ScCo4Sn2Ge4 [I-42m] / r2SCAN / cell volume: 349.5 Å³ / number of atoms in the cell: 22
HfTiN<sub>2</sub> [P4/mmm, No. 123] / WC / unit cell volume: 42.23 Å³ / number of formula units Z: 1
Hf<sub>3</sub>FeCu [Fmmm, No. 69] / PET-OMat-S (machine-learned potential) / cell volume: 728.7 Å³ / number of atoms in the cell: 40
NiAs-type MoN [P63/mmc] / SevenNet-0 (machine-learned potential) / volume of the conventional unit cell: 40.70 Å³ / number of formula units Z: 2
Pt3CuBe4 [Im-3m] / MS2 / unit cell volume: 173.1 Å³ / number of atoms in the cell: 16
NaVSi2O6 [C2/c] / r²SCAN+U / unit cell volume: 427.6 Å³ / number of atoms in the cell: 40 / volume per atom: 10.69 Å³
YFe<sub>2</sub>SiGe [I4mm, No. 107] / HSE06 (remark: doubtful: it relaxed to a cell whose proportions differ from the given one's by over 8%) / volume of the unit cell: 165.0 Å³ / number of atoms in the cell: 10 / volume per atom: 16.50 Å³
C5Si7 [Cm] / GFN1-xTB (tight binding) / conventional cell volume: 325.3 Å³ / number of atoms in the cell: 24
rutile HfO<sub>2</sub> [P4<sub>2</sub>/mnm, No. 136] / PET-OMat-S (machine-learned potential) / unit cell volume: 76.18 Å³ / number of formula units Z: 2
Rh<sub>2</sub>Sn [Pnma, No. 62] / PBEsol / unit cell volume (12 atoms): 185.8 Å³
Ga<sub>2</sub>BP<sub>2</sub>As [I-4m2, No. 119] / PET-OMat-S (machine-learned potential) / unit cell volume: 219.5 Å³ / number of formula units Z: 2
CsIrTe<sub>2</sub> [P6<sub>3</sub>/mmc, No. 194] / PBEsol / cell volume V (Z = 2): 238.3 Å³ / volume per atom: 29.79 Å³
In<sub>3</sub>AlGa<sub>2</sub>N<sub>5</sub>As [Cm, No. 8] / r2SCAN / volume of the unit cell: 358.6 Å³ / number of formula units Z: 2
NaYF<sub>4</sub> [R-3m, No. 166] / PET-MAD-S 1.6+D3(BJ) (machine-learned potential) / cell volume (hexagonal axes): 244.9 Å³ / number of atoms in the cell: 18 / volume per atom: 13.61 Å³
Al2O3 [P-3m1] / r²SCAN+rVV10 / unit cell volume: 47.15 Å³ / number of atoms in the cell: 5
K4PbO4 [P-1] / PBE / cell volume: 393.8 Å³ / number of formula units Z: 2
Ba6Cr5SiO16 [Imm2] / r²SCAN+U / unit-cell volume: 1677 Å³ / number of atoms in the cell: 112 / volume per atom: 14.97 Å³
Ni<sub>2</sub>AuAl [P4/mmm, No. 123] / r2SCAN / cell volume: 50.94 Å³ / number of formula units Z: 1 / volume per atom: 12.73 Å³
Gd2Ge2O7 [P41212] / r2SCAN / unit-cell volume: 595.3 Å³ / number of atoms in the cell: 44
PtIn2SnO6 [R3] / PBEsol / unit cell volume (hexagonal axes, Z = 3): 384.2 Å³
TiPt2S3Se3 [Cm] / HSE06+D3(BJ) / volume of the conventional unit cell: 344.2 Å³ / number of atoms in the cell: 18
AgTiVO<sub>5</sub> [P2<sub>1</sub>2<sub>1</sub>2<sub>1</sub>, No. 19] / r2SCAN / unit cell volume: 420.5 Å³ / number of formula units Z: 4
HfTi<sub>2</sub>InB [P4/mmm, No. 123] / BEEF-vdW / unit cell volume: 87.12 Å³ / number of formula units Z: 1
W<sub>2</sub>MoO<sub>9</sub> [Cmmm, No. 65] / PET-MAD-S 1.6 (machine-learned potential) / volume of the conventional unit cell (Z = 2): 357.5 Å³ / volume per atom: 14.90 Å³
LiSnAs [R-3m, No. 166] / SevenNet-0 (machine-learned potential) / volume of the conventional unit cell (hexagonal axes, Z = 6): 418.7 Å³ / volume per atom: 23.26 Å³
C<sub>7</sub>Si<sub>5</sub> [Cm, No. 8] / GFN1-xTB (tight binding) / unit cell volume: 247.4 Å³ / number of atoms in the cell: 24 / volume per atom: 10.31 Å³
ThRu<sub>4</sub>Sb<sub>12</sub> [Im-3, No. 204] / r2SCAN / unit cell volume (Z = 2): 808.9 Å³ / volume per atom: 23.79 Å³
C<sub>4</sub>H<sub>7</sub>BrAtNS<sub>2</sub> [Cc, No. 9] / PBEsol (remark: doubtful: the cell isn't fully relaxed) / volume of the unit cell: 943.3 Å³ / number of atoms in the cell: 64
ZrGe<sub>2</sub> [Cmcm, No. 63] / r²SCAN+rVV10 / unit cell volume: 217.1 Å³ / number of formula units Z: 4
In<sub>2</sub>AsAl<sub>2</sub>P<sub>5</sub> [I-4m2, No. 119] / PET-OMat-S (machine-learned potential) / unit cell volume: 466.4 Å³ / number of atoms in the cell: 20
Hf<sub>2</sub>TiN<sub>3</sub> [P-3m1, No. 164] / PET-MAD-S 1.6 (machine-learned potential) / conventional cell volume: 65.85 Å³ / number of atoms in the cell: 6
half-Heusler HfRhSb [F-43m] / optB86b-vdW / unit-cell volume: 245.2 Å³ / number of formula units Z: 4